{"compound": "TaRu₂", "space_group": "Cmmm", "method": "DFT (r2SCAN)", "interband contribution to ε_2 at 0.5 eV": 89, "interband contribution to ε_2 at 0.75 eV": 43, "interband contribution to ε_2 at 1 eV": 33, "interband contribution to ε_2 at 1.25 eV": 30, "interband contribution to ε_2 at 1.5 eV": 28, "interband contribution to ε_2 at 2 eV": 28}